| Crystal | Symmetry | Method | Result |
|---|---|---|---|
| MnNiP | P2_1/m | DFT-r2SCAN | energy above hull 0.0 meV/atom; cohesive energy 4.39 eV/atom; states at Fermi level 0.38 per eV per atom; unenhanced Sommerfeld coefficient 2.67 mJ/(mol K²); density 6.65 g/cm³ |
| YScSbTe | R3m | r²SCAN+rVV10 | energy above hull 69 meV/atom; cohesive energy 4.80 eV/atom; states at Fermi level 0.50 per eV per atom; unenhanced Sommerfeld coefficient 4.72 mJ/(mol K²); density 5.80 g/cm³; formation energy with spin-orbit coupling -1.336 eV/atom |
| Rh8Zn5B4 | Cmmm | DFT-r2SCAN | energy above hull 5 meV/atom; cohesive energy 4.92 eV/atom; states at Fermi level 0.23 per eV per atom; unenhanced Sommerfeld coefficient 9.0 mJ/(mol K²); density 9.78 g/cm³ |
| Ni2FeSnO6 | R3 | r²SCAN+U | energy above hull 70 meV/atom; states at Fermi level 0.19 per eV per atom; unenhanced Sommerfeld coefficient 4.4 mJ/(mol K²); density 6.23 g/cm³; formation energy with spin-orbit coupling -1.452 eV/atom |
| Zr2ZnAl3 | P6_3/mmc | DFT-r2SCAN | energy above hull 16 meV/atom; cohesive energy 4.50 eV/atom; states at Fermi level 0.50 per eV per atom; unenhanced Sommerfeld coefficient 7.08 mJ/(mol K²); density 5.26 g/cm³ |
| Sr2Pd12Si7 | P-6 | DFT-r2SCAN | energy above hull 12 meV/atom; cohesive energy 4.80 eV/atom; states at Fermi level 0.45 per eV per atom; unenhanced Sommerfeld coefficient 22.3 mJ/(mol K²); density 8.13 g/cm³ |
| Mg8Sb | I4/mmm | DFT-r2SCAN | energy above hull 90 meV/atom; cohesive energy 1.86 eV/atom; states at Fermi level 0.40 per eV per atom; unenhanced Sommerfeld coefficient 8.55 mJ/(mol K²); density 2.57 g/cm³; formation energy with spin-orbit coupling -0.053 eV/atom |
| PtV2S6 | C2/m | r²SCAN+rVV10 | energy above hull 86 meV/atom; cohesive energy 4.60 eV/atom; states at Fermi level 0.18 per eV per atom; unenhanced Sommerfeld coefficient 3.69 mJ/(mol K²); density 5.14 g/cm³; formation energy with spin-orbit coupling -0.768 eV/atom |
| Ca6Pd5 | Immm | DFT-r2SCAN | energy above hull 28 meV/atom; cohesive energy 3.62 eV/atom; states at Fermi level 0.36 per eV per atom; unenhanced Sommerfeld coefficient 9.3 mJ/(mol K²); density 4.95 g/cm³ |
| HfNiP | P6_3/mmc | DFT-r2SCAN | energy above hull 0.0 meV/atom; cohesive energy 5.96 eV/atom; states at Fermi level 0.50 per eV per atom; unenhanced Sommerfeld coefficient 3.57 mJ/(mol K²); density 10.35 g/cm³; formation energy with spin-orbit coupling -1.156 eV/atom |
| Sr4In3Ge | Pmm2 | DFT-r2SCAN | energy above hull 22 meV/atom; cohesive energy 2.88 eV/atom; states at Fermi level 0.27 per eV per atom; unenhanced Sommerfeld coefficient 5.12 mJ/(mol K²); density 4.65 g/cm³ |
| RhZnGa2 | Cmcm | DFT-r2SCAN | energy above hull 53 meV/atom; cohesive energy 3.54 eV/atom; states at Fermi level 0.42 per eV per atom; unenhanced Sommerfeld coefficient 4.00 mJ/(mol K²); density 8.53 g/cm³ |
| Ba2Sr6In | Pm | DFT-r2SCAN | energy above hull 45 meV/atom; cohesive energy 2.03 eV/atom; states at Fermi level 0.53 per eV per atom; unenhanced Sommerfeld coefficient 11.25 mJ/(mol K²); density 3.06 g/cm³ |
| Ba5Sr2Ca5 | C2/m | DFT-r2SCAN | energy above hull 36 meV/atom; cohesive energy 1.99 eV/atom; states at Fermi level 0.93 per eV per atom; unenhanced Sommerfeld coefficient 26.4 mJ/(mol K²); density 2.72 g/cm³ |
| VCrC | Fdd2 | DFT-r2SCAN | energy above hull 132 meV/atom; cohesive energy 5.53 eV/atom; states at Fermi level 0.58 per eV per atom; unenhanced Sommerfeld coefficient 4.08 mJ/(mol K²); density 6.12 g/cm³ |
| La2Rh3Ir2B4 | Fmmm | DFT-r2SCAN | energy above hull 31 meV/atom; cohesive energy 6.51 eV/atom; states at Fermi level 0.29 per eV per atom; unenhanced Sommerfeld coefficient 7.5 mJ/(mol K²); density 10.67 g/cm³; formation energy with spin-orbit coupling -0.761 eV/atom |